Formula, Space group, System, Method, Remark, Result
Ag2ZnSiS4, Pc, "N on S's site, site 2a at 0.61 0.13 0.01, in the growth that favours it most", r2SCAN with HSE06 band edges, further charges may be stable, defect formation energy at mid-gap 2.25 eV
Heusler Co2NbGa, -, -, "PBEsol+DMFT at 600 K with a fixed double counting, paramagnetic", -, "E_g (DMFT, paramagnetic) 0.0 eV; ratio of the DMFT effective mass to the band mass 2.03; electronic specific heat coefficient γ per formula unit from dynamical mean-field theory 28.2 mJ/(mol K²); instantaneous local moment from dynamical mean-field theory 1.692 Bohr magnetons; DMFT local moment m_loc on long timescales 0.56 Bohr magnetons"